Simulation summary

According to r²SCAN+U+rVV10, Sr2FeO3I (space group P4/nmm) has a Fe 3d PDOS per atom integrated over occupied states of 5.7, an occupied Fe 3d band center relative to the valence band maximum of -5.53 eV, an O 2p PDOS per atom integrated over occupied states of 5.3, an occupied O 2p band center relative to the valence band maximum of -2.37 eV, an I 5p PDOS per atom integrated over occupied states of 5.6 and an occupied I 5p band center relative to the valence band maximum of -1.34 eV.

At the r2SCAN level, ScPd12Bi3 (space group P4/mmm) shows a Bi 6p PDOS per atom integrated over occupied states of 3.0 and an occupied Bi 6p band centre relative to E_F of -4.75 eV.

At the r2SCAN level, BaCaLa2In4 (space group R-3m) shows an In 5s PDOS per atom integrated over occupied states of 1.4, an occupied In 5s band centre relative to E_F of -5.26 eV, an In 5p PDOS per atom integrated over occupied states of 2.3 and an occupied In 5p band centre relative to E_F of -1.37 eV.

At the r2SCAN level, Ni3ZnB (space group Pmma) shows a Ni 3d PDOS per atom integrated over occupied states of 8.9, an occupied Ni 3d band centre relative to E_F of -2.11 eV, a Zn 3d PDOS per atom integrated over occupied states of 10, an occupied Zn 3d band centre relative to E_F of -7.47 eV, a B 2p PDOS per atom integrated over occupied states of 2.8 and an occupied B 2p band centre relative to E_F of -4.81 eV.